The (100) surface of Ni-Ag-Cu compound NiAgCu2 (No. 139) (7.5 Å film) was studied in r2SCAN (remark: doubtful), where its DOS within ~0.2 eV of EF equals 0.567 states/eV per atom.
Within PBEsol, the Na-Hg-Ca-Bi compound Na2Hg2CaBi2 (No. 166) (+2% biaxial strain in the (0001) plane) is found to have a DOS within ~0.2 eV of EF of 0.328 states/eV per atom and an average in-plane stress (tensile positive) of 1.366 GPa.
Within LDA, the Y-Hf-Ru-Ag compound YHfRuAg (No. 99) is found to have a DOS within ~0.2 eV of EF of 0.695 states/eV per atom and an average band velocity magnitude at EF of 4.181 10⁵ m/s.
the Mg-Y-Al compound MgY2Al (No. 225) was studied in SG4, where its DOS within ~0.2 eV of EF equals 0.591 states/eV per atom and its average band velocity magnitude at EF equals 3.429 10⁵ m/s.